Calculated properties

| formula | symmetry | method | remark | result |
|---|---|---|---|---|
| Sn3TiO8 | Immm | r²SCAN | - | shear modulus 101 GPa; Young's modulus 263 GPa; Poisson ratio 0.30; density 6.30 g/cm³; hydrostatic bulk modulus 210 GPa; universal anisotropy index 1.7 |
| Cmcm NbB(001) on I4/mmm Pr2O2Te(101) | - | r2SCAN+rVV10 | this method failed a lab check: work of separation | work of separation 1.48 J/m² |
| NaTiSbO5 | C2/c | r²SCAN | - | energy of formation -2.34 eV/atom |
| TiY4O4Se4 | C2/m | HSE06 + spin-orbit coupling | - | undoped conductivity over relaxation time (best conducting, 600 K) 0.00036 ×10¹⁸ per Ω m s; undoped conductivity over relaxation time (best conducting, 900 K) 0.028 ×10¹⁸ per Ω m s; undoped conductivity over relaxation time (second, 600 K) 4.4e-05 ×10¹⁸ per Ω m s; undoped conductivity over relaxation time (second, 900 K) 0.0036 ×10¹⁸ per Ω m s; undoped conductivity over relaxation time (third, 600 K) 1.1e-05 ×10¹⁸ per Ω m s; undoped conductivity over relaxation time (third, 900 K) 0.00085 ×10¹⁸ per Ω m s |
| ZnAg2F8 | P21/c | r²SCAN | - | highest phonon frequency 628 cm-1; mean phonon frequency 267 cm-1; Debye temperature of the mean phonon frequency 513 K; widest phonon gap 75 cm-1; zero point energy 49.7 meV/atom; isochoric specific heat at 298 K 0.535 J/(g K) |
| C7H16N8O4S2 | C2 | r2SCAN+rVV10 | - | hole mass (along c) 3.8 m_e; hole mass (along b) 13 m_e |
| PtBaBr4 | I-4m2 | r2SCAN+rVV10 | - | nearest neighbours (Pt–Br) 2.45 Å; nearest neighbours (Ba–Br) 3.28 Å |
| Ca5Pd2Si | I4/mcm | r²SCAN | - | nearest neighbours (Pd–Pd) 2.69 Å; nearest neighbours (Ca–Pd) 3.00 Å; nearest neighbours (Ca–Si) 3.23 Å |